When triclinic BaSiB₂Se₆ (P1, no. 1) is calculated with r2SCAN, the C44 is 20.7 GPa, the C55 is 31.0 GPa, the C66 is 16.0 GPa, the C14 is -0.1 GPa, the C15 is 2.7 GPa and the C16 is -3.2 GPa.
When monoclinic Ba₂Pd₆GaSi (C2/m, no. 12) is calculated with r2SCAN, the C44 is 27.9 GPa, the C55 is 20.5 GPa, the C66 is 33.9 GPa, the C15 is 0.2 GPa, the C25 is -14.8 GPa and the C35 is 2.5 GPa.
We ran r2SCAN on hexagonal Ti₄PN₂S (P6̄m2, no. 187) and found that its C11 is 346 GPa, its C12 is 103 GPa, its C13 is 132 GPa, its C33 is 382 GPa and its C44 is 164 GPa.
We ran r2SCAN on La3InB (Pm-3m) and found that its C11 is 75.1 GPa, its C12 is 31.9 GPa and its C44 is 27.1 GPa.
We ran r2SCAN on orthorhombic NbMnGa (Imma, no. 74) and found that its C44 is 103 GPa, its C55 is 93.0 GPa and its C66 is 108 GPa.
When orthorhombic Cs₂Se₃ (Cmc2₁, no. 36) is calculated with r2SCAN+rVV10 and r2SCAN, the C44 is 6.5 GPa, the C55 is 9.9 GPa and the C66 is 10.5 GPa.
When monoclinic YAgSeS (P2₁, no. 4) is calculated with r2SCAN, the C46 is 0.1 GPa.
When tetragonal MgMnCo₂C (P4/mmm, no. 123) is calculated with r2SCAN, the C11 is 264 GPa, the C12 is 95.1 GPa, the C13 is 39.1 GPa, the C33 is 302 GPa, the C44 is 72.3 GPa and the C66 is 92.2 GPa.
When monoclinic C₅H₉N₃ (P2₁/c, no. 14) is calculated with r2SCAN+rVV10, the C46 is 2.6 GPa.
When monoclinic La₄AuAsSe₂ (P2/m, no. 10) is calculated with r2SCAN+rVV10, the C44 is 40.2 GPa, the C55 is 35.0 GPa, the C66 is 30.4 GPa, the C15 is -11.9 GPa, the C25 is 12.0 GPa and the C35 is 1.4 GPa.
When triclinic MnFe₂Ti₃(PO₄)₆ (P1, no. 1) is calculated with r2SCAN+U, the C11 is 180 GPa, the C12 is 107 GPa, the C13 is 96.3 GPa, the C22 is 184 GPa, the C23 is 93.6 GPa and the C33 is 208 GPa.
We ran r2SCAN on IrNb3(PO4)6 (R3) and found that its C15 is 2.3 GPa.
We ran r2SCAN on orthorhombic PdAgAu₆ (Amm2, no. 38) and found that its C44 is 28.1 GPa, its C55 is 25.1 GPa and its C66 is 24.4 GPa.
When rhombohedral Hf₂Ru₃Sb₂ (R3m, no. 160) is calculated with r2SCAN, the C11 is 322 GPa, the C12 is 126 GPa, the C13 is 124 GPa, the C33 is 300 GPa, the C44 is 91.7 GPa and the C14 is 4.5 GPa.
When rhombohedral Sc₈CO₃N₃ (R3̄m, no. 166) is calculated with r2SCAN, the C11 is 338 GPa, the C12 is 91.5 GPa, the C13 is 82.5 GPa, the C33 is 353 GPa, the C44 is 114 GPa and the C14 is 14.0 GPa.
We ran r2SCAN on TbScO3 (Pnma) and found that its C11 is 347 GPa, its C12 is 128 GPa, its C13 is 132 GPa, its C22 is 244 GPa, its C23 is 116 GPa and its C33 is 305 GPa.